formula; symmetry; functional; remark; net magnetic moment μ [μB per atom]
EuNbB4; Cmmm; r2SCAN; -; 0.00
Y3HgInBr12; C2; r2SCAN+rVV10; -; 0.00
TcCl2F2; I-42m; r2SCAN; -; 0.00
Ca3Au3InAs2; P-62m; r2SCAN; -; 0.00
CrF3; I4_132; r2SCAN+U; -; 0.75
PbO; P213; r2SCAN; -; 0.00
TlZnGaO4; R3m; r2SCAN; -; 0.00
BaIn2As2; P6_3/mmc; PBE; -; 0.00
TiNb2Re; F-43m; r2SCAN; -; 0.00
Co2WCl7; P2/c; r2SCAN+U; -; 0.60
K2PbP4O12; I-4; r2SCAN; -; 0.00
K2LiAuS2; Cccm; r2SCAN+rVV10; -; 0.00
FeBe5; P-3m1; r2SCAN; -; 0.36
ScAl; Cmcm; r2SCAN; the magnetic order is undecided; 0.21
LiPbSb2; P4/nmm; r2SCAN+rVV10; -; 0.00
Cu2Ga4Te7; C2; r2SCAN+rVV10; -; 0.00
NaIn2GaF6; Fm-3m; r2SCAN; -; 0.00
PdClF; Pc; r2SCAN+rVV10; -; 0.00
RbNa2ScF6; Pc; r2SCAN; -; 0.00
Li2Sn2Te3; R-3m; r2SCAN; -; 0.00
AcAlGe; P-6m2; r2SCAN; -; 0.00
CsSr2Cl5; Imm2; r2SCAN+rVV10; -; 0.00
LiBr·H2O; Amm2; r2SCAN; -; 0.00
KCu2TaS4; Ama2; PBE; -; 0.00
ZnNi(CN)4; I-4m2; PBE; -; 0.00
LiLu2S3; Immm; r2SCAN; -; 0.00
Ba2PN3; Cmcm; r2SCAN; -; 0.00
ScCrB2O6; R-3; PBE+U; -; 0.30
Ca2Ir3Zn14; R-3m; r2SCAN; -; 0.00
Li8Sb2O9; P-1; r2SCAN; -; 0.00
In2Se3; R3m; r2SCAN; -; 0.00
TlPdNb2O8; P-1; r2SCAN; -; 0.00